Crystal & Space group & Functional & Remark & Result \\
\hline
Cs1 O5 Pd1 Rb1 Te1 & Pmmn, no. 59 & DFT (r2SCAN) & with spin-orbit coupling & ΔE vs. competing phases 41 meV/atom \\
PtAu3H2 & Cmcm & r2SCAN+D4 & - & ΔE vs. competing phases 12 meV/atom; total DOS at the Fermi energy 0.18 per eV per atom \\
Bi1 Nb1 O3 & P2_1, no. 4 & r2SCAN+rVV10 & - & ΔE vs. competing phases 42 meV/atom \\
Gd1 O48 Sb1 Sn22 & Cm, no. 8 & DFT (r2SCAN) & - & ΔE vs. competing phases 20 meV/atom \\